{"formula": "orthorhombic Zr2GaGe3", "sg": "Amm2, orthorhombic", "xc": "DFT-r2SCAN", "states at the Fermi level per eV per atom of its element (Zr 4d)": 0.49, "states at the Fermi level per eV per atom of its element (Ga 4s)": 0.021, "states at the Fermi level per eV per atom of its element (Ga 4p)": 0.15, "states at the Fermi level per eV per atom of its element (Ge 4s)": 0.012, "states at the Fermi level per eV per atom of its element (Ge 4p)": 0.11}
{"formula": "orthorhombic LiO2", "sg": "Pbca, orthorhombic", "xc": "DFT-r2SCAN", "largest spin moment within a sphere [μB]": 0.30, "mean spin splitting in the top 1 eV of filled states [eV]": 0.014, "mean spin splitting in the bottom 1 eV of empty states [eV]": 0.018}
{"formula": "ThCr2Si2-type SrCo2Si2", "sg": "I4/mmm, tetragonal", "xc": "MACE-MPA-0 (machine-learned potential)", "volume [Å³ per atom]": 16.8}
{"formula": "SrSi on Si(001), with segregated F", "xc": "r2SCAN with HSE06 band edges", "remark": "this method failed its lab check", "electron barrier [eV]": 0.56, "hole barrier [eV]": 0.56}